Task: estimate the DFT-r2SCAN result for Ti3H7 (No. 164).
Answer: unit cell volume 64.90 Å³ and number of atoms in the cell 10

Q: What does r2SCAN+rVV10 give for CaBi2 (No. 63)?
A: The unit cell volume (12 atoms) is 366.6 Å³.

Q: What does r2SCAN+rVV10 give for Hf2As2S7 (Pm)?
A: The unit-cell volume is 277.1 Å³, the number of formula units Z is 1 and the volume per atom is 25.19 Å³.

Q: What does DFT-PBE give for NbTaCSi (No. 160)?
A: The unit cell volume (hexagonal axes, 12 atoms) is 170.4 Å³ and the volume per atom is 14.20 Å³.

Task: estimate the EAM (force field) result for FePtNi (No. 44).
Answer: unit cell volume (Z = 2) 71.57 Å³ and volume per atom 11.93 Å³

Task: estimate the r2SCAN+rVV10 result for Sr4Mg3NiO4 (P-4m2).
Answer: volume of the conventional unit cell 213.4 Å³ and number of formula units Z 1

Q: What does DFT-PBEsol give for Ta2Nb2W5 (Immm)?
A: The unit-cell volume is 295.1 Å³ and the number of formula units Z is 2.

Q: What does DFT-r2SCAN give for Ca2Ru3Rh3B4 (No. 191)?
A: The unit cell volume (Z = 1) is 156.7 Å³.